Compound & Space group & Theory & Calculated band-gap energy [eV] \\
\hline
NaN2HO6 & C2/c & HSE06 & 5.47 \\